Simulation summary

r2SCAN+rVV10 run on Mg₃CdS₄ in No. 166, temperature: 300 finished: lattice thermal conductivity in its best direction at 300 K by the Boltzmann equation in r2SCAN = 4.35 W/(m K), mean lattice thermal conductivity with one isotope of each element at 300 K by the Boltzmann equation in r2SCAN = 3.93 W/(m K), share of the heat-carrying phonons' scattering that is by four-phonon collisions at 300 K by the Boltzmann equation in r2SCAN = 11.2 %, free path beyond which half of the heat is carried at 300 K by the Boltzmann equation in r2SCAN = 5.9 nm, lattice thermal conductivity along a at 300 K by the Boltzmann equation in r2SCAN = 4.35 W/(m K), lattice thermal conductivity along b at 300 K by the Boltzmann equation in r2SCAN = 4.35 W/(m K)
r2SCAN meta-GGA run on PrNi₄B in No. 191 finished: Fermi velocity = 4.02 10⁵ m/s
r2SCAN+U run on Na₂ZnFe(PO₄)₂ in No. 14 finished: quadrupole coupling size (Zn) = 25.0 MHz, highest NQR line (Zn) = 6.71 MHz, field gradient Vzz (Fe) = 11.9 ×10²¹ V/m², field gradient's asymmetry (Fe) = 0.47, field gradient Vzz (P) = -0.89 ×10²¹ V/m², field gradient's asymmetry (P) = 0.16
HSE06 + SOC run on CdZn3Te4 in P-43m, holes finished: Seebeck coefficient at 900 K (doping 1e+18 per cm³) = 613 μV/K, Seebeck coefficient at 900 K (doping 1e+19 per cm³) = 416 μV/K, Seebeck coefficient at 900 K (doping 1e+20 per cm³) = 226 μV/K, Seebeck coefficient at 900 K (doping 1e+21 per cm³) = 87 μV/K
r2SCAN+rVV10 shifted to the HSE06 gap run on SnClF₃ in No. 148 finished: refractive index at long wavelengths = 1.58, electronic permittivity = 2.48, refractive index at 589 nm = 1.60, birefringence at long wavelengths = 0.163, birefringence at 589 nm = 0.178, Abbe number = 35
r2SCAN + SOC run on Ni₁₂Cu₃Zn in No. 123 finished: spin magnetisation = 0.44 T
optPBE-vdW run on LiFeCl₆ in No. 2 (remark: doubtful: it includes the strain energy of another functional's geometry) finished: energy of formation = -0.95 eV/atom
r2SCAN meta-GGA run on Pd₃Te₄ in No. 12 finished: volume = 23.6 Å³/atom
r2SCAN meta-GGA run on AgCd₂AsI₂ in No. 119 finished: volume = 34.2 Å³/atom
r2SCAN meta-GGA run on Sr₂CoCuN in No. 123 finished: largest spin moment within a sphere = 1.25 μB
r2SCAN+rVV10 run on (0 2 3) Pd₁₃Ge₂ surface in No. 2 finished: surface energy = 1.72 J/m2
r2SCAN+rVV10 run on GdBi₂₃TeSe₂₉S₆ in No. 8 finished: energy of formation = -0.42 eV/atom
r2SCAN+rVV10 run on C₃₀H₂₆Co₃O₁₆ in No. 2 finished: net moment = 0.04 μB/atom
r2SCAN+rVV10 run on Cd2SnAs2 in P-3m1 finished: bulk modulus = 59 GPa
r2SCAN + SOC run on NiP2Se6 in C2, holes (remark: The undoped crystal's own electrons and holes change the coefficient by 10 μV/K or more up to 10¹⁸ per cm³ at 300 K, up to 10²⁰ at 600 K and up to 10²¹ at 900 K, and the second set's often at heavier doping and lower temperature too. Those values, of which some even have their sign reversed, hang on the gap, and on giving electrons and holes the same relaxation time. r2SCAN usually makes a gap too narrow. HSE06 gives these bands a gap of 0.56 eV) finished: highest power factor over relaxation time (with a coefficient of at least 100 microvolt per K, 300 K) = 8.1 ×10¹⁰ W/(m K² s)
r2SCAN + SOC run on AgScSeS in No. 160, holes finished: Seebeck coefficient at 300 K (doping 1e+18 per cm³) = 398 μV/K, Seebeck coefficient at 300 K (doping 1e+19 per cm³) = 210 μV/K, Seebeck coefficient at 300 K (doping 1e+20 per cm³) = 83 μV/K, Seebeck coefficient at 300 K (doping 1e+21 per cm³) = 49 μV/K
r2SCAN meta-GGA run on ScₓY₁₋ₓN (x = 0.246) in No. 225, random alloy finished: mean nearest neighbour distances (Sc–N) = 2.35 Å, mean nearest neighbour distances (Y–N) = 2.42 Å
r2SCAN meta-GGA run on TaPd₂Pt₅ in No. 139 finished: states at the Fermi level per eV per atom of its element (Ta 5d) = 0.32, states at the Fermi level per eV per atom of its element (Pd 4d) = 1.03, states at the Fermi level per eV per atom of its element (Pt 5d) = 0.88
r2SCAN meta-GGA run on CaPtGeSi₂ in No. 107, at the lattice parameters of CaNiGeSi₂ finished: lowest optical phonon at the zone centre (negative if imaginary) = 101.7 cm⁻¹
r2SCAN+rVV10 run on a-Ti-Nb-Ta-O (cation ratio Ti:Nb:Ta = 63:30:7) (remark: a learned potential made the glass) finished: harmonic heat capacity (500 K) = 0.657 J/(g K), harmonic heat capacity (600 K) = 0.682 J/(g K)
SOGGA run on Nb₃B₂ in No. 127, Mn on the Nb site (Mn(Nb)) (12-fold site), 2.78% Mn substitution finished: density of states within about 0.4 eV of the Fermi level = 0.322 states/eV per atom
r2SCAN+rVV10 run on C₆H₃OP in No. 62 finished: electrons per atom (filled shells, O 2p) = 4.9, band centre from the valence band top (filled shells, O 2p) = -2.05 eV
r2SCAN meta-GGA run on GdIn3S6 in P21/m finished: magnetisation = 0.37 T
r2SCAN meta-GGA run on In₃AlAs₄ in No. 166, Sb on the In site (Sb(In)) (site 2 of 2), site fraction 1/12 finished: density of states within about 0.4 eV of the Fermi level = 0.424 states/eV per atom